Simulation summary

| Compound | Space group | Case | Functional | Remark | Result |
|---|---|---|---|---|---|
| ZrV2Se4Te2 | No. 156 | spins ferromagnetic | LDA | doubtful: it includes the strain energy of another functional's geometry | formation energy -0.71 eV/atom |
| K3Au5Pb | No. 74 | - | r2SCAN | - | bulk modulus 45 GPa |